DFT results

| Formula | Space group | Case | Functional | Result | experiment |
|---|---|---|---|---|---|
| Ga3Ag2 | P-3m1 | - | DFT (PBEsol) | lowest optical phonon frequency at Γ (imaginary shown as negative) 53.10 cm^-1 | - |
| Pd2CaAs2 | I4/mmm | - | DFT (PBEsol) | lowest optical phonon frequency at Γ (imaginary shown as negative) 44.82 cm^-1 | - |
| V2TaCN2 | P3m1 | - | PET-MAD-S 1.6 (machine-learned potential) | lowest optical phonon frequency at Γ (imaginary shown as negative) 157.8 cm^-1 | - |
| CuCo | Cmmm | - | EAM (force field) | lowest optical phonon frequency at Γ (imaginary shown as negative) -68.32 cm^-1 | - |
| C40 CrSi2 | P6222 | at 3 GPa | PET-OMAD-S (machine-learned potential) | lowest optical phonon frequency at Γ (imaginary shown as negative) 193.8 cm^-1 | - |
| Ag2CuCo | Fm-3m | - | PET-OMat-S (machine-learned potential) | lowest optical phonon frequency at Γ (imaginary shown as negative) 130.5 cm^-1 | - |
| Sn2Ni | P-3m1 | - | DFT (PBEsol) | lowest optical phonon frequency at Γ (imaginary shown as negative) 85.99 cm^-1 | - |
| CuWTa2 | P4/mmm | - | r2SCAN meta-GGA | lowest optical phonon frequency at Γ (imaginary shown as negative) 98.40 cm^-1; phonon contribution to the basal-plane electrical resistivity at 300 K 35.74 μΩ cm; phonon resistivity ρph parallel to c at T = 300 K 27.73 μΩ cm; dimensionless electron–phonon coupling λel-ph 0.723; mean free path le of conduction electrons at 300 K 3.700 nm | - |
| zinc-blende AlP | F-43m | +1% uniaxial strain along [001] | DFT (PBEsol) | lowest optical phonon frequency at Γ (imaginary shown as negative) 431.6 cm^-1; κl,avg (300 K) 84.77 W/(m·K); lattice thermal conductivity κ⊥ (normal to c) at 300 K 84.82 W/(m·K); c-axis phonon thermal conductivity κph at T = 300 K 84.66 W/(m·K); isotropic average of the lattice thermal conductivity tensor at 300 K in the absence of isotopic disorder 84.77 W/(m·K) | unstrained AlP (F-43m): thermal conductivity = 0.9 W/(cm K), or 90 W/(m K) (300 K); unstrained AlP (sphalerite, F-43m): thermal conductivity = 92 W/(m K) (300 K); unstrained AlP (zincblende, F-43m): thermal conductivity = 0.9 W/(cm K) |
| ZnHgMgTe3 | P3m1 | (0001)-plane biaxial strain: -3% | DFT (PBE) | lowest optical phonon frequency at Γ (imaginary shown as negative) 22.61 cm^-1 | - |
| alpha-titanium | - | P = 9 GPa | MEAM (force field) | lowest optical phonon frequency at Γ (imaginary shown as negative) 179.2 cm^-1 | - |
| ordered Sn0.25Si0.75 | R3m | same cell size and shape as GeSi3 | DFT (PBEsol) | lowest optical phonon frequency at Γ (imaginary shown as negative) 37.14 cm^-1 | - |